Simulation summary

| crystal | space group | case | functional | volume [Å³/atom] |
|---|---|---|---|---|
| MoRu₂IrAl₂ | I4mm | - | DFT-PBEsol | 14 |
| FrCrF₅ | Pnma | - | r2SCAN+U | 18 |
| KRbLi₂Te₂ | P4mm | - | r2SCAN+D4 | 31 |
| LiCd2InSe4 | I-42m | -1.5% biaxial strain in the (001) plane | hybrid DFT (HSE06) | 27 |
| WGeSi | I4mm | - | rev-vdW-DF2 | 15 |
| Sc₂InGaN₄ | Cmmm | (100) biaxial strain, ε = +1.2% | PET-MAD-S 1.6+D3(BJ) (machine-learned potential) | 11 |
| Ca₆SnSiO₂ | Fm-3m | - | mBEEF | 22 |
| InZrN | P4/nmm | - | DFT (r2SCAN) | 17 |